Task: estimate the r²SCAN+rVV10 result for triclinic C20H12ClFO2S [P-1].
Answer: carbon 2p occupation number per atom 2.8, normalized first moment of the occupied C 2p projected density of states about the VBM -5.28 eV, hydrogen 1s occupation number per atom 0.7, normalized first moment of the occupied H 1s projected density of states about the VBM -6.34 eV, oxygen 2p occupation number per atom 4.4 and normalized first moment of the occupied O 2p projected density of states about the VBM -4.51 eV

Q: What does HSE06 give for CaTe2F10 [C2/c]?
A: The calculated bandgap energy is 6.78 eV.

Q: What does r2SCAN give for Sr2CaAg [P4mm]?
A: The crystal binding energy relative to isolated atoms is 2.25 eV atom⁻¹ and the ρ is 3.43 g/cm3.

Q: What does r²SCAN+rVV10 give for Y8Sn3SbTe4 [R-3m]?
A: The minimum yttrium–tin bond distance d_min is 3.03 Å, the minimum yttrium–antimony bond distance d_min is 3.06 Å and the minimum yttrium–tellurium bond distance d_min is 3.14 Å.

Task: estimate the r2SCAN result for orthorhombic BaCuScSe3 [Cmcm].
Answer: C11 114 GPa, C12 36.5 GPa, C13 23.9 GPa, C22 83.4 GPa, C23 32.0 GPa and C33 115 GPa

Task: estimate the PET-OMAD-S (machine-learned potential) result for orthorhombic Y7Ir2Te2 [Imm2] (ε_biax = +1% in the (010) plane).
Answer: strain energy Es 1.617 meV per atom and average in-plane normal stress (+ tensile, − compressive) 0.983 GPa

Task: estimate the r²SCAN+rVV10 shifted to the HSE06 gap result for monoclinic GdI2Cl [C2/m].
Answer: direct optical absorption onset E_onset at 1 μm⁻¹ 4.04 eV, calculated excess of the optical onset over the energy gap 0.29 eV, direct optical absorption onset E_onset at 10 μm⁻¹ 4.96 eV, α_dir(589 nm) 0.00 per μm and ideal solar conversion efficiency of a 0.5 micron thick PV cell without phonon-assisted absorption 0.0 %

Task: estimate the r2SCAN result for orthorhombic Ti12In3Bi [Pmmm].
Answer: modulus of the Ti atomic spin moment with SO coupling 0.81 μ_B and total spin magnetization with SOC 13.74 μB per formula unit